DFT results

Bi2BaO4 (C2/m, monoclinic)
functional: r2SCAN
conventional cell volume: 603.1 Å³
number of formula units Z: 4
volume per atom: 21.54 Å³

Al5AsSb4 (I-4, tetragonal)
functional: PBEsol
conventional cell volume: 558.5 Å³
number of atoms in the cell: 20

CaFeF6 (P-1)
functional: r2SCAN+U
conventional cell volume: 110.3 Å³
number of formula units Z: 1
volume per atom: 13.79 Å³

Cu2CdGeTe2Se2 (C2)
functional: r2SCAN
conventional cell volume: 412.3 Å³
number of atoms in the cell: 16